r2SCAN+D3(BJ) predicts that SbSeBr (P63mc) has a formation enthalpy of -0.55 eV/atom. DFT-r2SCAN gives ordered MnGe0.25Si0.75 (P2_1) a formation enthalpy of -0.25 eV/atom. vdW-DF-C09 gives CsOsF6 (cesium hexafluoroosmate(V)) (R-3m) a formation enthalpy of -2.37 eV/atom. DFT-PBEsol gives NaK2Rb2F5 (C2/m) a formation enthalpy of -2.66 eV/atom. DFT-r2SCAN gives Ba3O9Ru2 (R-3c) a formation enthalpy of -2.04 eV/atom. DFT (LDA) gives CaSb (P6_3/mmc) (remark: doubtful: it includes the strain energy of another functional's geometry) a formation enthalpy of -0.97 eV/atom. r2SCAN+rVV10 gives Br4InNaSn (P2_1/m) a formation enthalpy of -0.97 eV/atom. r2SCAN+rVV10 gives Ba2Ge2Se5 (Pnma) a formation enthalpy of -1.31 eV/atom. DFT-r2SCAN predicts that LaNi4Si4 (I4/m) has a formation enthalpy of -0.58 eV/atom. DFT-r2SCAN gives Hf4InRu5 (R-3m) a formation enthalpy of -0.75 eV/atom. r2SCAN+rVV10 predicts that C4H4O4 (Pc) has a formation enthalpy of -0.70 eV/atom. r2SCAN+rVV10 predicts that AgSbTe3 (C2/m) has a formation enthalpy of -0.05 eV/atom. r2SCAN+rVV10 gives C16H20O3 (P-1) a formation enthalpy of -0.21 eV/atom. DFT-r2SCAN gives LiO6ScSi2 (C2/c) a formation enthalpy of -3.17 eV/atom. DFT-r2SCAN predicts that AsBaO5Sc (C2/c) has a formation enthalpy of -2.73 eV/atom. DFT-PBEsol gives Ag5Co (P4/mmm) a formation enthalpy of 0.18 eV/atom.